First-principles data

Within r2SCAN, Sc4AgAuGa2 (space group R-3m) is found to have an energy above the hull (EAH) of 16 meV/atom, a cohesive energy E_c of 4.14 eV atom⁻¹, an electronic density of states at the Fermi level N(E_F) of 0.53 per eV per atom, a γ_band of 10.00 mJ/(mol K²), a density ρ of 6.70 g/cc and a DFT+SOC formation energy of -0.634 eV atom⁻¹.
Within r2SCAN, Co2 Ru1 Sc3 (space group P4/mmm, tetragonal) is found to have an energy above the hull (EAH) of 9 meV/atom, a cohesive energy E_c of 5.03 eV atom⁻¹, an electronic density of states at the Fermi level N(E_F) of 0.42 per eV per atom, a γ_band of 5.94 mJ/(mol K²) and a density ρ of 6.20 g/cc.
Ga1 N1 Ti2 Zr1 (space group P4/mmm, tetragonal) was studied in r2SCAN, where its energy above the hull (EAH) equals 112 meV/atom, its cohesive energy E_c equals 5.61 eV atom⁻¹, its electronic density of states at the Fermi level N(E_F) equals 0.43 per eV per atom, its γ_band equals 5.05 mJ/(mol K²) and its density ρ equals 5.98 g/cc.
Within r2SCAN, CoPdPt (space group Cmcm) is found to have an energy above the hull (EAH) of 0.0 meV/atom, a cohesive energy E_c of 4.94 eV atom⁻¹, an electronic density of states at the Fermi level N(E_F) of 0.67 per eV per atom, a γ_band of 4.77 mJ/(mol K²), a density ρ of 14.38 g/cc and a DFT+SOC formation energy of -0.097 eV atom⁻¹.